Computed values

HfAgCu in P4/mmm | hybrid DFT (HSE06) | cell volume: 101.6 Å³ | number of atoms in the cell: 6
Al2Sc2YN5 in #71 | DFT (PBEsol) | cell volume (20 atoms): 218.1 Å³ | volume per atom: 10.90 Å³
ZrO2 (zirconium(IV) oxide) in #137 | DFT (r2SCAN) | cell volume (6 atoms): 67.51 Å³
Sn3Si2Ge in Cm | MACE-MPA-0 (machine-learned potential) | cell volume (Z = 2): 332.0 Å³
monoclinic BiLaOS2 | r2SCAN+rVV10 | cell volume (Z = 2): 228.7 Å³
CdZn2MgTeSSe2 in #6 | r2SCAN50+SOC | cell volume: 203.1 Å³ | number of formula units Z: 1
BaSc2Te4 in Cccm | hybrid DFT (HSE06) | cell volume (28 atoms): 1105 Å³
PbHf4SiAs6 in #121 | PET-OMat-S (machine-learned potential) | cell volume (24 atoms): 475.5 Å³
Ta6Co16Si7 in Fm-3m | DFT (r2SCAN) | cell volume (116 atoms): 1376 Å³
Ni5Zn4Ga in P4/m | DFT (r2SCAN) | cell volume (10 atoms): 116.4 Å³
TaGe2 (tantalum digermanide) in #139 | DFT (r2SCAN) | cell volume (6 atoms): 96.53 Å³ | volume per atom: 16.09 Å³
TiPSe in #71 | r2SCAN+SOC | cell volume (12 atoms): 199.8 Å³